DFT results

* strontium copper germanide (SrCu9Ge4) (No. 140): DFT-r2SCAN E_hull 0.0 meV/atom, E_coh 3.91 eV/atom, Fermi-level density of states 0.18 per eV per atom, bare electronic specific heat coefficient γ 5.9 mJ/(mol K²), ρ_calc 7.87 g/cm^3
* V2Co4PtGeSi4 (I4mm), at 7.5 GPa: PBEsol+DMFT γ 48.37 mJ/(mol K²)
* ZnCoSi2O6 (No. 15): r2SCAN+U constant-volume heat capacity at 50 K 22 J/(mol K), constant-volume heat capacity at 100 K 65 J/(mol K), constant-volume heat capacity at 200 K 129 J/(mol K), constant-volume heat capacity at 298 K 167 J/(mol K), constant-volume heat capacity at 600 K 219 J/(mol K), constant-volume heat capacity at 1000 K 237 J/(mol K)
* zinc-blende BeS (F-43m): r2SCAN, quasi-harmonic to first order, at constant pressure, with the electrons' part, if any heat capacity at constant pressure at room temperature (r2SCAN) 36.6 J/(mol K); vs expt.: heat capacity 34 J/(mol K) (298 K)
* silver copper fluoride (Ag4CuF5) (No. 87): DFT-r2SCAN E_hull 12 meV/atom, E_coh 3.24 eV/atom, Fermi-level density of states 0.16 per eV per atom, bare electronic specific heat coefficient γ 3.8 mJ/(mol K²), ρ_calc 6.97 g/cm^3
* Ti-W-Pt-Al compound TiWPtAl3 (No. 38): PBEsol+DMFT γ 4.026 mJ/(mol K²)
* titanium oxide (Ti5O2) (No. 15), (001) face, 5.4 Å thin film: PBEsol+DMFT γ 18.599 mJ/(mol K²)
* ruthenium zirconium nitride (RuZr2N) (No. 71): PBEsol+DMFT γ 10.276 mJ/(mol K²)
* barium ruthenium phosphide (BaRuP) (No. 129): PBEsol+DMFT γ 4.863 mJ/(mol K²)
* Sr-Pd-In-Ga compound Sr2Pd4In3Ga (No. 115): DFT-r2SCAN E_hull 63 meV/atom, E_coh 3.68 eV/atom, Fermi-level density of states 0.47 per eV per atom, bare electronic specific heat coefficient γ 11.1 mJ/(mol K²), ρ_calc 7.42 g/cm^3
* Ti2SiAsTe2 (No. 115): PBEsol+DMFT γ 5.712 mJ/(mol K²)
* beta-MoB2 (R-3m): DFT-r2SCAN lattice vibrational entropy at 50 K 0.6 J/(mol K), lattice vibrational entropy at 100 K 5.4 J/(mol K), lattice vibrational entropy at 200 K 20.4 J/(mol K), lattice vibrational entropy at 298 K 36.6 J/(mol K), lattice vibrational entropy at 600 K 76.8 J/(mol K), lattice vibrational entropy at 1000 K 111.9 J/(mol K)
* Pt3In intermetallic: DFT-r2SCAN ΔV/V on formation from the elements -10.33 %, formation energy -167.44 kJ/mol, formation energy relative to competing phases -26.92 kJ/mol
* non-crystalline Ge8As39Te53: r2SCAN+rVV10 (remark: a learned potential made the glass) vibrational entropy at 300 K 5.48 k_B per atom, E_ZPE 21.9 meV/atom
* Zr4GeSb (No. 124): DFT-r2SCAN E_hull 86 meV/atom, E_coh 5.58 eV/atom, Fermi-level density of states 0.39 per eV per atom, bare electronic specific heat coefficient γ 5.46 mJ/(mol K²), ρ_calc 7.24 g/cm^3, formation enthalpy with spin-orbit coupling -0.715 eV/atom
* Ru5Ir3 (Cmmm): DFT-r2SCAN E_hull 51 meV/atom, E_coh 6.61 eV/atom, Fermi-level density of states 0.86 per eV per atom, bare electronic specific heat coefficient γ 16.16 mJ/(mol K²), ρ_calc 16.31 g/cm^3, formation enthalpy with spin-orbit coupling -0.010 eV/atom
* Ba-Y-Pd-Sn compound Ba2YPd4Sn3 (No. 115): DFT-r2SCAN E_hull 68 meV/atom, E_coh 4.23 eV/atom, Fermi-level density of states 0.52 per eV per atom, bare electronic specific heat coefficient γ 12.4 mJ/(mol K²), ρ_calc 7.56 g/cm^3, formation enthalpy with spin-orbit coupling -0.792 eV/atom
* LaNiSi2 (R3m): PBEsol+DMFT γ 5.480 mJ/(mol K²)
* chromium sulfide (Cr3S4) (No. 148): PBEsol+DMFT γ 15.330 mJ/(mol K²)
* manganese molybdenum nitride (Mn2MoN) (No. 160): PBEsol+DMFT γ 24.244 mJ/(mol K²)
* Mg4IrPtSn2 (P-6m2): DFT-r2SCAN E_hull 0.0 meV/atom, E_coh 3.81 eV/atom, Fermi-level density of states 0.16 per eV per atom, bare electronic specific heat coefficient γ 2.96 mJ/(mol K²), ρ_calc 7.75 g/cm^3, formation enthalpy with spin-orbit coupling -0.532 eV/atom
* La-Rh-Al compound LaRhAl (No. 57): DFT-r2SCAN E_hull 20 meV/atom, E_coh 5.17 eV/atom, Fermi-level density of states 0.48 per eV per atom, bare electronic specific heat coefficient γ 3.42 mJ/(mol K²), ρ_calc 6.94 g/cm^3
* Co-Ni-Ag compound Co3Ni2Ag (No. 187): PBEsol+DMFT γ 91.86 mJ/(mol K²)
* Co-Ni-Cu compound CoNiCu3 (No. 44), [001], [010] shear strain component = +1.8%: PBEsol+DMFT γ 66.00 mJ/(mol K²)